Calculated properties

- CuPd2WTe4 in P-42m: r2SCAN+rVV10 volume of the conventional unit cell 212.0 Å³, number of formula units Z 1, volume per atom 26.50 Å³
- Fe5Ni7 in C2/m: PBEsol unit cell volume (Z = 2) 257.9 Å³, volume per atom 10.75 Å³
- cinnabar-type cadmium telluride in P3221: CHGNet 0.3.0+D3(BJ) (machine-learned potential) (remark: doubtful: it relaxed to a cell whose proportions differ from the given one's by over 8%) cell volume V (Z = 3) 185.2 Å³
- MoCuAl2 in P4/mmm: PBEsol conventional cell volume 55.17 Å³, number of atoms in the cell 4
- Rb2Pb2O3 in R32: HSE06 cell volume (hexagonal axes) 525.8 Å³, number of atoms in the cell 21
- VTa2N3 in P-6m2: SevenNet-0 (machine-learned potential) unit cell volume 62.83 Å³, number of atoms in the cell 6
- Ca2W2N5 in C2/m: r2SCAN unit-cell volume 261.6 Å³, number of formula units Z 2
- delafossite ScCuO2 in R-3m: PBE volume of the conventional unit cell (hexagonal axes) 156.3 Å³, number of atoms in the cell 12
- Li3H2 in P-3m1: r2SCAN+rVV10 volume of the conventional unit cell (Z = 1) 50.90 Å³
- SrPbSn2O6 in I-42m: r2SCAN volume of the unit cell (Z = 2) 268.4 Å³
- HfLi2Ag2Hg in Cm: HSE06 cell volume 218.7 Å³, number of formula units Z 2
- monoclinic hafnium oxide: PET-MAD-S 1.6 (machine-learned potential) unit cell volume 138.8 Å³, number of formula units Z 4
- PbEu2S3 in P-3m1: r2SCAN+rVV10 unit-cell volume 153.6 Å³, number of atoms in the cell 6
- LiZn2AlSe4 in I-4: PBEsol volume of the conventional unit cell 358.5 Å³, number of atoms in the cell 16, volume per atom 22.40 Å³
- TaNbAu3 in Cmcm: r2SCAN volume of the conventional unit cell 348.2 Å³, number of atoms in the cell 20
- beryllium oxide (BeO) in P42/mnm: LDA cell volume V 56.37 Å³, number of formula units Z 4